Calculated properties

CoPdAs4 (P2/m)
functional: r2SCAN
remark: metallic, and in good metals electrons carry most of the heat
Wiedemann–Franz electronic thermal conductivity at room temperature: 19 W/m·K
B/G: 1.77
longitudinal sound velocity v_L: 5.49 km/s
speed of sound (transverse waves): 3.12 km/s
average sound velocity: 3.47 km/s
characteristic Debye temperature Θ: 401 K
minimal lattice thermal conductivity (k_min): 0.99 W/m·K

YScZn2Sn2 (P63/mmc)
functional: r2SCAN
remark: metallic, and in good metals electrons carry most of the heat
Wiedemann–Franz electronic thermal conductivity at room temperature: 27 W/m·K
B/G: 1.54
longitudinal sound velocity v_L: 4.63 km/s
speed of sound (transverse waves): 2.73 km/s
average sound velocity: 3.03 km/s
characteristic Debye temperature Θ: 322 K
minimal lattice thermal conductivity (k_min): 0.72 W/m·K

Ti2PdCuGa2 (P-6m2)
functional: r2SCAN
remark: metallic, and in good metals electrons carry most of the heat
Wiedemann–Franz estimate of the electron thermal conductivity in PBEsol at room temperature: 19 W/m·K
B/G: 2.01
longitudinal sound velocity v_L: 5.61 km/s
speed of sound (transverse waves): 3.07 km/s
average sound velocity: 3.42 km/s
characteristic Debye temperature Θ: 414 K
minimal lattice thermal conductivity (k_min): 1.1 W/m·K

Sr3Ta4O12 (Im-3)
functional: r2SCAN
remark: metallic, and in good metals electrons carry most of the heat
Wiedemann–Franz electronic thermal conductivity at room temperature: 52 W/m·K
B/G: 1.73
longitudinal sound velocity v_L: 6.67 km/s
speed of sound (transverse waves): 3.81 km/s
average sound velocity: 4.23 km/s
characteristic Debye temperature Θ: 530 K
minimal lattice thermal conductivity (k_min): 1.4 W/m·K

Ta3Nb3Ir2 (R32)
functional: r2SCAN
remark: metallic, and in good metals electrons carry most of the heat
Wiedemann–Franz electronic thermal conductivity at room temperature: 33 W/m·K
B/G: 2.00
longitudinal sound velocity v_L: 5.29 km/s
speed of sound (transverse waves): 2.90 km/s
average sound velocity: 3.23 km/s
characteristic Debye temperature Θ: 374 K
minimal lattice thermal conductivity (k_min): 0.93 W/m·K

Ti2TaGe6 (C222)
functional: r2SCAN
remark: metallic, and in good metals electrons carry most of the heat
Wiedemann–Franz electronic thermal conductivity at room temperature: 39 W/m·K
B/G: 1.26
longitudinal sound velocity v_L: 5.87 km/s
speed of sound (transverse waves): 3.65 km/s
average sound velocity: 4.02 km/s
characteristic Debye temperature Θ: 477 K
minimal lattice thermal conductivity (k_min): 1.2 W/m·K

C49 ZrSi2, at 300 K
functional: r2SCAN
remark: metallic, and in good metals electrons carry most of the heat; the lattice part leaves out scattering by electrons, so may be too high
Wiedemann–Franz electronic thermal conductivity at room temperature: 43 W/m·K
lattice thermal conductivity along the a axis: 25 W/m·K
lattice thermal conductivity along the b axis: 13 W/m·K
phonon thermal conductivity parallel to c: 30 W/m·K
experiment: thermal conductivity 15.6 W/(m K) (293 K)

ZrTiSi (P4/nmm)
functional: r2SCAN
remark: metallic, and in good metals electrons carry most of the heat
Wiedemann–Franz electronic thermal conductivity at room temperature: 19 W/m·K
B/G: 1.77
longitudinal sound velocity v_L: 6.78 km/s
speed of sound (transverse waves): 3.85 km/s
average sound velocity: 4.28 km/s
characteristic Debye temperature Θ: 489 K
minimal lattice thermal conductivity (k_min): 1.2 W/m·K